r²SCAN, from the optical spectrum run on hafnium nickel silicide HfNi2Si3 in I4/mmm finished: intraband plasma frequency = 3.78 eV
r²SCAN, from the optical spectrum run on SrZn5 intermetallic in P6/mmm finished: intraband plasma frequency = 6.05 eV
r²SCAN, from the optical spectrum run on vanadium osmium nitride V3OsN in Pm-3m finished: intraband plasma frequency = 3.98 eV
r²SCAN+rVV10, from the optical spectrum run on lead yttrium manganese telluride PbY2Mn3Te14 in P4mm, wavelength: 633, thickness: 10 finished: intraband plasma frequency = 5.11 eV